Within r²SCAN, niobium pentoxide (Nb₂O₅) in No. 1 is found to have an electron density of states mass of 0.82 m_e, an effective density of conduction states at 300 K of 1.9e+19 per cm³, a distance to the next conduction band of 0.13 eV, a hole mass of 9.9 m_e, a hole density of states mass of 7.8 m_e and an effective density of valence states at 300 K of 5.5e+20 per cm³. Within PBEsol, Co₃GeLa₂ in No. 166 is found to have a volume of 16.3 Å³/atom. Within r²SCAN, Be₁₃Ho in No. 226 is found to have a field gradient Vzz (Ho) of 0.00 ×10²¹ V/m². Within HSE06, Mg2Al2S5 in P-3m1 is found to have a calculated least direct gap of 3.16 eV, a density of 2.32 g/cm³ and an energy above competing phases of 25 meV/atom. fcc Ag (111) on trigonal Se (10-10) was studied in r2SCAN+rVV10, where its shortest distance across equals 2.60 Å and its interface dipole equals 0.151 eV. LaCo4B in P6/mmm (no spin) was studied in r²SCAN (remark: doubtful: it includes the strain energy of another functional's geometry), where its energy relative to the ferromagnetic start equals 190.6 meV per Co atom. Within r²SCAN, Ca₂InSi₂ in No. 65 is found to have a nearest neighbours (Si–Si) of 2.36 Å, a nearest neighbours (In–Si) of 2.92 Å and a nearest neighbours (Ca–Si) of 3.06 Å. Aluminum substituting for tin (AlSn) in O₆SnTi₂ in No. 162 (under the most favorable growth conditions for the defect) was studied in r2SCAN with HSE06 band edges, where its formation energy with Fermi level at valence band top (charge -1) equals 3.19 eV. AlMo₄N₂Ru in No. 187 (periodic 2/2 multilayer) was studied in PBEsol, where its volume equals 12.4 Å³/atom. Within r2SCAN with HSE06 band edges, copper substituting for carbon (CuC) in 3C-silicon carbide in No. 216 (remark: further charges may be stable) is found to have a transition level above valence band (+3/+2) of 1.03 eV, a transition level below conduction band (+3/+2) of 1.20 eV, a transition level above valence band (+2/+1) of 1.45 eV, a transition level below conduction band (+2/+1) of 0.78 eV, a transition level above valence band (+1/0) of 1.83 eV and a transition level below conduction band (+1/0) of 0.40 eV. Ga₃RhSr in No. 107 was studied in r²SCAN, where its interband ε2 (3 eV) equals 6.4 and its interband ε2 (5 eV) equals 5.4. SeTeZn₂ in No. 8 was studied in r2SCAN+rVV10, where its vibrational free energy (50 K) equals 25 meV/atom, its vibrational free energy (100 K) equals 20 meV/atom, its vibrational free energy (298 K) equals -38 meV/atom, its vibrational free energy (600 K) equals -188 meV/atom and its vibrational free energy (1000 K) equals -447 meV/atom. Within r²SCAN, EuCu2Si2 in I4/mmm is found to have a states at the Fermi level of 0.59 per eV per atom. Within LDA, Sc₂Se₂Te in No. 71 is found to have a lowest optical phonon at the zone centre (negative if imaginary) of 52.75 cm⁻¹. Within r²SCAN, Br₆HfRb₂ in No. 87 is found to have a static permittivity of 7.6. dysprosium oxysulfide (Dy₂O₂S) in No. 164 (temperature: 300) was studied in Boltzmann equation in the hybrid HSE06, where its mean lattice thermal conductivity at 300 K by the Boltzmann equation in HSE06 equals 14.47 W/(m K), its lattice thermal conductivity in its worst direction at 300 K by the Boltzmann equation in HSE06 equals 10.78 W/(m K), its ratio of the best direction's lattice thermal conductivity to the worst's at 300 K by the Boltzmann equation in HSE06 equals 1.51, its mean width of the phonons, as a share of their frequency, at 300 K by the Boltzmann equation in HSE06 equals 1.10 % and its share of the lattice thermal conductivity that is tunnelling between modes at 300 K by the Boltzmann equation in HSE06 equals 1.00 %. Within r²SCAN, Au₂La₈Ru in No. 12 is found to have a volume of 31.2 Å³/atom. Within r²SCAN, B₂Co₅Hf₂Mn in No. 127 (remark: the magnetic order is undecided) is found to have a largest atomic moment of 3.50 μB, a magnetisation of 0.56 T, a size of the spin polarisation at Fermi level of 56 % and a lead of parallel spins over the best other order of 3 meV per magnetic atom. Within r2SCAN with spin–orbit coupling, electron carriers in AlGaSe₄Zn in No. 82 is found to have a highest power factor over relaxation time (300 K) of 3.8 ×10¹⁰ W/(m K² s), a highest power factor over relaxation time (600 K) of 14 ×10¹⁰ W/(m K² s) and a highest power factor over relaxation time (900 K) of 28 ×10¹⁰ W/(m K² s). Cs2Y2US6 in C2/m was studied in r2SCAN+rVV10, where its electron density of states mass equals 12 m_e, its effective density of conduction states at 300 K equals 1.1e+21 per cm³, its distance to the next conduction band of its spin equals 0.18 eV, its hole density of states mass equals 18 m_e, its effective density of valence states at 300 K equals 1.9e+21 per cm³ and its distance to the next valence band of its spin equals 0.01 eV. MnScO3 in P63cm was studied in r2SCAN+U, where its spontaneous polarisation equals 10.5 μC/cm² and its switching barrier upper bound equals 38.5 meV/atom. Within r²SCAN, La₁₆Ni₈O₃₃ in No. 82 is found to have an energy of formation of -2.94 eV/atom. Within r2SCAN+rVV10, K2SiSe3 in C2/m (remark: has imaginary modes; without LO-TO splitting) is found to have a top optical phonon of 474 cm-1. Electron carriers in InKP₂S₇ in No. 5 was studied in HSE06 with spin–orbit coupling, where its highest power factor over relaxation time (300 K) equals 9.1 ×10¹⁰ W/(m K² s), its highest power factor over relaxation time (600 K) equals 13 ×10¹⁰ W/(m K² s) and its highest power factor over relaxation time (900 K) equals 13 ×10¹⁰ W/(m K² s).